Sr3B6O13H2 (P-1) by r²SCAN -> elastic constant C11 173 GPa, elastic constant C12 63.4 GPa, elastic constant C13 59.0 GPa, elastic constant C22 152 GPa, elastic constant C23 54.6 GPa, elastic constant C33 157 GPa
RuO4 (C2/c), at 2 GPa by r2SCAN+D3(BJ) (remark: doubtful) -> harmonic average of the effective mass of holes over crystal directions 1.969 m₀
MnIrO3 (R-3) by PBEsol (remark: not the ground state) -> minimum optical phonon frequency ω_min at the Γ point (imaginary modes negative) 120.0 1/cm
NaAg5Br8 (I-4) by r2SCAN+rVV10 -> spectral width of the hyperbolic regime 0.00 eV, mean interband ε″ (800–2500 nm) 5.2
LaNiSb (I41md) by r²SCAN -> mean interband ε″ (800–2500 nm) 22
interface between B0.6Ge0.4O1.7 and GaN by dielectric-dependent PBE0 (remark: a learned potential made the glass) -> calculated band-gap energy of the gate insulator 8.541 eV
C2H3Cl3GaN (Pnma) by r2SCAN+rVV10 (remark: has imaginary modes; without LO-TO splitting) -> highest-frequency Γ mode without LO–TO splitting 3116 1/cm
Cr2Ta2C3 (R-3m) by PBEsol -> G 111 GPa, modulus of elasticity 295 GPa
AlZnAg2 (P4/mmm) by r²SCAN -> product of resistivity and electron mean free path along the least favourable axis 11.7 ×10⁻¹⁶ Ω m²
WZnN2 (P63/mmc), conduction electrons by r2SCAN + spin-orbit coupling (remark: The undoped crystal's own electrons and holes change the coefficient by 10 μV/K or more up to 10¹⁸ per cm³ at 600 K and up to 10¹⁹ at 900 K, and the second set's often at heavier doping and lower temperature too. Those values hang on the gap, and on giving electrons and holes the same relaxation time. r2SCAN usually makes a gap too narrow. HSE06 gives these bands a gap of 0.95 eV) -> 900 K Seebeck coefficient when doped to 1e+18 carriers per cubic centimeter -143 uV/K, 900 K Seebeck coefficient when doped to 1e+19 carriers per cubic centimeter -330 uV/K, 900 K Seebeck coefficient when doped to 1e+20 carriers per cubic centimeter -304 uV/K, 900 K Seebeck coefficient when doped to 1e+21 carriers per cubic centimeter -132 uV/K
Be2ZnTe3 (Cc), p-type carriers by r2SCAN + spin-orbit coupling -> 600 K Seebeck coefficient when doped to 1e+18 carriers per cubic centimeter 545 uV/K, 600 K Seebeck coefficient when doped to 1e+19 carriers per cubic centimeter 348 uV/K, 600 K Seebeck coefficient when doped to 1e+20 carriers per cubic centimeter 168 uV/K, 600 K Seebeck coefficient when doped to 1e+21 carriers per cubic centimeter 57 uV/K
Ni2PtCoN (P4/mmm) by M06-SX (remark: not the ground state; doubtful) -> calculated E_gap 0.00 eV
Pd9Ni3Hf4 (P-6m2), neutral V_{Ni} defect, at the Ni-rich extreme by r²SCAN -> formation energy 1.70 eV
Rh6Sn5Bi (P31m) by r²SCAN -> net magnetic moment μ 0.00 μB/atom
ordered In0.5Al0.5P (P3m1), +3% isotropic strain within the (0001) plane by PBEsol -> V/N 23.8 Å³ per atom
HfAs2O7 (hafnium pyroarsenate) (P21/c), N_{O} defect, on the 4e position, fractional coordinates 0.46, 0.07, 0.36 by r2SCAN with HSE06 band edges (remark: further charges may be stable) -> photoluminescence linewidth at 300 K for recombination of a conduction-band electron with the defect in charge state 0 0.74 eV